Computed values

Compound  Space group  System  Theory  Remark  Result
Pt₃Si₂  Cmcm  -  r²SCAN  -  Bader volume averaged over Pt sites 18.4 Å^3; Bader volume averaged over Si sites 9.8 Å^3
YTaPt₆  P4/mmm  -  r²SCAN  -  D(EF) 0.13 per eV per atom
KScP₂S₆  Fdd2  -  r²SCAN+rVV10  -  unsigned quadrupole coupling constant (QCC) of Sc 5.00 MHz; highest pure quadrupole resonance frequency of scandium 0.965 MHz; P-site Vzz -0.191 ×10²¹ V/m²; asymmetry parameter η of the P EFG tensor 0.93
MoV2  Fd-3m  -  PET-OMAD-S (machine-learned potential)  -  longitudinal sound speed in the polycrystalline material 6.168 km/s; transverse acoustic velocity vT in polycrystalline form 2.908 km/s; θD^el 406.5 K
GdZnGa  P6₃/mmc  -  r²SCAN  metallic, and in good metals electrons carry most of the heat  K/G 1.41; longitudinal sound velocity vL 4.34 km/s; shear wave velocity 2.62 km/s; average speed of sound 2.90 km/s; ΘD 316 K; minimum lattice thermal conductivity κ_min 0.71 W m-1 K-1
CaSc₅Pd₆  Cmmm  -  r²SCAN  -  volume per atom 18 Å³ per atom
Sr₂GdIrO₆  P2₁/c  -  r²SCAN  -  calculated bandgap 0.0 eV
CsErZnTe₃  Cmcm  300 K  r²SCAN+rVV10  -  phonon frequency below which 50% of the heat is carried 33 cm⁻¹; phonon frequency below which 90% of the heat is carried 78 cm⁻¹
In0.5Ga0.5As0.9375Sb0.0625/AlAs0.375Sb0.625 on InP(001)  -  -  HSE06 + spin-orbit coupling  -  CBO (AlAs₀.₃₇₅Sb₀.₆₂₅ relative to In₀.₅Ga₀.₅As₀.₉₃₇₅Sb₀.₀₆₂₅) 0.892 eV; VBO (In₀.₅Ga₀.₅As₀.₉₃₇₅Sb₀.₀₆₂₅ relative to AlAs₀.₃₇₅Sb₀.₆₂₅) -0.0413 eV; calculated band gap Eg of In₀.₅Ga₀.₅As₀.₉₃₇₅Sb₀.₀₆₂₅ 0.562 eV; calculated band gap Eg of AlAs₀.₃₇₅Sb₀.₆₂₅ 1.41 eV
SrAg₂V₄O₁₂  P4/nbm  XPS V 2p signal, reference: vanadium, in space group 229  r²SCAN  -  binding energy with respect to the top of the valence band 514.84 eV; core-level binding energy shift 2.74 eV; initial-state contribution to the binding energy shift 1.14 eV; core-hole screening contribution to the binding energy shift 1.60 eV
La₃SeS₂  Immm  -  r²SCAN+rVV10  -  ε″ (interband, 3 eV) 2.1; ε″ (interband, 5 eV) 5.1
Ag3Ga6Al  P-3m1  -  r²SCAN  -  ε″ (interband, 3 eV) 11; ε″ (interband, 5 eV) 2.4
KGaAs₂O₇  P1̄  -  r²SCAN  -  conduction-band density-of-states effective mass 0.45 m0; effective conduction band density of states (300 K) 7.6e+18 cm^-3; energy distance from the lowest conduction band to the next 1.88 eV; effective mass (holes) 7.6 m0; density-of-states mass md* for holes 7.5 m0; effective density of states in the valence band at 300 K 5.2e+20 cm^-3
KCaNiCl₆  C2  -  r²SCAN+U+rVV10  -  total magnetic moment per atom 0.0 μB per atom
brannerite-type MgV2O6  C2/m  holes  r²SCAN + spin-orbit coupling  -  Seebeck coefficient at 900 K and a carrier concentration of 1e+18 cm⁻³ 836 uV/K; Seebeck coefficient at 900 K and a carrier concentration of 1e+19 cm⁻³ 637 uV/K; Seebeck coefficient at 900 K and a carrier concentration of 1e+20 cm⁻³ 439 uV/K; Seebeck coefficient at 900 K and a carrier concentration of 1e+21 cm⁻³ 242 uV/K
ScMg₂AlB₈  P6/mmm  -  r²SCAN  -  minimum over directions of the r2SCAN phonon-limited resistivity ρ at 300 K 6.67 μΩ-cm; ρ_max/ρ_min over crystal directions in r2SCAN 3.49; phonon-limited resistivity at 77 K from the Ziman formula (r2SCAN) 0.24 μΩ-cm; phonon-limited temperature coefficient of resistivity α (300 K) 0.580 % per K; Drude mean free time of electrons at 300 K from the r2SCAN functional 24.0 fs; unscreened plasma frequency ωp from the r²SCAN functional 4.83 eV
BaYIn2  P4/mmm  -  OFR2  -  average DOS within approximately ±0.2 eV of the Fermi level 0.694 states/eV per atom; average vF 4.468 10⁵ m/s
2H-YCuO2  P63/mmc  -  HSE  -  volume per atom 15 Å³ per atom
Cu₅S₂Cl₃  P3m1  -  r²SCAN  -  lowest principal plasma energy 0.24 eV; Ep,mid/Ep,max of the three principal plasma energies 1; solar absorptance αs (flat surface) 64 %; visible light transmittance of a film 200 nm thick 20 %; −ε′/ε″ (555 nm) 0.00; R at 555 nm 6 %
MnCdZn2  I4/mmm  -  r²SCAN  -  total magnetic moment per atom 0.0 μB per atom
C₁₂H₁₃BN₈  P2₁  -  r²SCAN+rVV10  -  hole effective mass at 11° from the c axis 7.2 m0; hole effective mass along b 8.9 m0; mh at 11° to the (100) plane normal 18 m0
α-manganese dioxide  -  -  r²SCANh  -  total magnetic moment per atom 0.0 μB per atom
Sr₃GeO₅  P4/ncc  -  r²SCAN+U ΔSCF, scaled to measurement  -  predicted lowest Ce³⁺ 4f → 5d excitation energy 3.01 eV
ZnTl₂SiP₄  I4̄2m  -  B3LYP+SOC  -  calculated bandgap 1.2 eV